Computed values

stannite Ag2CdGeSe4 was studied in r2SCAN+rVV10, harmonic, where its lowest Γ-point optical phonon frequency (r2SCAN, negative if imaginary) equals 20 cm⁻¹, its highest Γ-point phonon frequency without LO-TO splitting (r2SCAN) equals 272 cm⁻¹, its lowest cell-doubling phonon frequency (r2SCAN, negative if imaginary) equals -12 cm⁻¹, its frequency of the most unstable phonon mode from r2SCAN (negative, or 0 if all modes are stable) equals -12 cm⁻¹ and its maximum phonon wavenumber at the r2SCAN level equals 283 cm⁻¹.